Calculated properties

r²SCAN+rVV10 predicts that NiCoTaSi2 (I-4m2) has a unit cell volume of 124.8 Å³ and a number of formula units Z of 2. GFN1-xTB (tight binding) predicts that ordered Ga0.75Al0.25N (Pm) has a unit cell volume of 102.4 Å³, a number of atoms in the cell of 8 and a volume per atom of 12.80 Å³. r²SCANh predicts that Cu5InSi2Se8 (C2) has a unit cell volume (96 atoms) of 2071 Å³ and a volume per atom of 21.57 Å³. r²SCAN+D3(BJ) predicts that ZnHgTe2 (P3m1) has a unit cell volume of 124.9 Å³, a number of formula units Z of 1 and a volume per atom of 31.22 Å³. BLYP gives dhcp La (P63/mmc) a unit cell volume of 159.8 Å³ and a number of atoms in the cell of 4. r2SCAN gives TiAlGaZnN4 (Pc) a unit cell volume of 182.9 Å³, a number of atoms in the cell of 16 and a volume per atom of 11.43 Å³. r²SCAN+U+rVV10 gives NbCrCl6 (C2/m) a unit cell volume of 403.0 Å³ and a number of formula units Z of 2. RPBE gives Sc3AlO6 (R3) a unit cell volume (hexagonal axes) of 338.0 Å³, a number of formula units Z of 3 and a volume per atom of 11.27 Å³.